{"compound": "SrCaMgSi2O7", "space_group": "P21", "method": "r²SCAN", "rms displacement along one axis at 0 K (Sr) [Å]": 0.042, "rms displacement along one axis at 0 K (Ca) [Å]": 0.054, "rms displacement along one axis at 0 K (Mg) [Å]": 0.050, "rms displacement along one axis at 0 K (Si) [Å]": 0.043, "rms displacement along one axis at 0 K (O) [Å]": 0.061}
{"compound": "L12 Mn3Ge", "space_group": "Pm-3m", "system": "(110) surface", "method": "r²SCAN", "surface energy [J/m²]": 1.6}
{"compound": "ordered Ba0.5Sr0.5Hf0.25Zr0.75O3", "space_group": "P21", "method": "r²SCAN", "density [g/cm³]": 6.34, "energy above competing phases [meV/atom]": 11, "cohesive energy [eV/atom]": 6.86}
{"compound": "FePdNi4", "space_group": "C2/m", "system": "(110)-oriented surface, d_slab = 6.4 Å", "method": "PBEsol+SOC", "density of states within about 0.2 eV of the Fermi level [states/eV per atom]": 1.274, "largest spin moment on one atom [μB]": 2.903, "largest orbital moment on one atom, in size [μB]": 0.087}
{"compound": "Al5As2PSe3", "space_group": "Pmm2", "system": "at a temperature of 300 K", "method": "r²SCAN", "lattice thermal conductivity (a) [W/(m K)]": 21, "lattice thermal conductivity (b) [W/(m K)]": 10, "lattice thermal conductivity (c) [W/(m K)]": 12}
{"compound": "Hg3Cd3S5Se", "space_group": "P3m1", "method": "PET-OMAD-S (machine-learned potential)", "lowest optical phonon at the zone centre (negative if imaginary) [cm⁻¹]": 16.90, "mean lattice thermal conductivity at 300 K [W/(m K)]": 1.007, "lattice thermal conductivity across the c axis at 300 K [W/(m K)]": 1.340, "lattice thermal conductivity along the c axis at 300 K [W/(m K)]": 0.340, "mean lattice thermal conductivity at 300 K with a single isotope of each element [W/(m K)]": 1.028}
{"compound": "CdMoF6", "space_group": "R-3", "system": "+1.6% isotropic strain within the (0001) plane", "method": "r²SCAN", "largest spin moment on one atom [μB]": 1.282}
{"compound": "La4RuIr2", "space_group": "C2/m", "method": "r²SCAN", "mean interband ε2 from 800 to 2500 nm": 29}
{"compound": "Dy(OH)2Br", "space_group": "P21/m", "method": "r2SCANh", "volume [Å³ per atom]": 13}
{"compound": "Sb2(PO4)3", "space_group": "R-3", "method": "r²SCAN", "Curie Weiss temperature [K]": 0.93}
{"compound": "Np2AsN2", "space_group": "P-3m1", "method": "r²SCAN", "sizes of spin moments (with spin-orbit coupling, Np) [μB]": 2.24, "sizes of spin moments (with spin-orbit coupling, As) [μB]": 0.28, "sizes of spin moments (with spin-orbit coupling, N) [μB]": 0.21, "net spin moment (with spin-orbit coupling) [μB per formula unit]": 4.75}
{"compound": "Cr2MoSiO6", "space_group": "P1", "method": "HSE", "sizes of the largest moments within atomic spheres (Cr) [μB]": 3.02, "sizes of the largest moments within atomic spheres (Mo) [μB]": 1.57}
{"compound": "CaCuMnTe3", "space_group": "P21/m", "method": "r2SCAN+rVV10", "plasma frequency [eV]": 2.30, "rms Fermi velocity [×10⁵ m/s]": 3.71, "resistivity times mean free path [×10⁻¹⁶ Ω m²]": 38.2, "lowest plasma frequency [eV]": 1.08, "highest plasma frequency [eV]": 2.88, "resistivity times mean free path along best axis [×10⁻¹⁶ Ω m²]": 28.6}
{"compound": "Sr6TiO8", "space_group": "Fm-3m", "system": "at a temperature of 300 K", "method": "r²SCAN", "frequency below which heat is carried in 100 nm grains (50%) [cm-1]": 75, "frequency below which heat is carried in 100 nm grains (90%) [cm-1]": 221}
{"compound": "ErNi4Au", "space_group": "F-43m", "method": "r²SCAN", "mean Bader basin volume (Er) [Å³]": 13.3, "mean Bader basin volume (Ni) [Å³]": 12.1, "mean Bader basin volume (Au) [Å³]": 19.6}
{"compound": "MgY2Zn2Cd2", "space_group": "P-1", "system": "P-1 site ordering, fraction of unlike pairs = 29%", "method": "PET-OMat-S (machine-learned potential)", "formation energy [eV per atom]": -0.3}